PbHgSi2P4 [#82] by SOGGA11 => density of states N(E) averaged over approximately EF ± 0.2 eV 0.182 states/eV per atom